Calculated properties

When Si1 Ta1 Ti1 (P-62m) is calculated with r²SCAN, the resistivity ρ at 300 K is 94.1 uOhm cm.

When In2 Mg1 S4 (P-1) is calculated with r2SCAN+rVV10, the mh* (8° from b) is 1.1 m0, the mh* (8° from a) is 1.5 m0 and the effective hole mass along the ab-plane normal is 31 m0.

When a hydrogen interstitial in In1 Mg2 N4 Sb1 (Pmn2_1) (in the growth regime where the defect forms most readily) is calculated with r2SCAN with HSE06 band edges, the defect formation energy ΔHD,q (q = +1, EF = EV) is -0.79 eV and the defect formation energy ΔHD,q (q = 0, EF = EV) is 1.43 eV.

When Pr (0001) deposited on CuAl (001) is calculated with r2SCAN+rVV10, the work of separation W_sep is 2.89 J/m^2, the shortest film–substrate distance is 2.81 Å and the interfacial contact potential is -1.13 eV.

When CaCrF4 (I4/mcm) (at 300 K) is calculated with r2SCAN+U, the wavenumber below which modes carry 50% of the heat in a polycrystal with 100 nm grains is 85 cm-1 and the wavenumber below which modes carry 90% of the heat in a polycrystal with 100 nm grains is 259 cm-1.

When Eu1 K1 P1 Se4 (P2_1/m) is calculated with r2SCAN+rVV10, the C11 is 39.9 GPa, the C12 is 12.9 GPa, the C13 is 13.9 GPa, the C22 is 55.2 GPa, the C23 is 9.3 GPa and the C33 is 31.1 GPa.

When Au3 Hf3 Ni2 (P-62m) is calculated with r²SCAN, the C11 is 266 GPa, the C12 is 112 GPa, the C13 is 131 GPa, the C33 is 213 GPa and the C44 is 59.1 GPa.

We ran r2SCAN with spin–orbit coupling on holes in CaHfS3 (Pnma) and found that its Seebeck coefficient at 600 K and a carrier concentration of 1e+18 cm⁻³ is 556 μV K⁻¹, its Seebeck coefficient at 600 K and a carrier concentration of 1e+19 cm⁻³ is 362 μV K⁻¹, its Seebeck coefficient at 600 K and a carrier concentration of 1e+20 cm⁻³ is 196 μV K⁻¹ and its Seebeck coefficient at 600 K and a carrier concentration of 1e+21 cm⁻³ is 97 μV K⁻¹.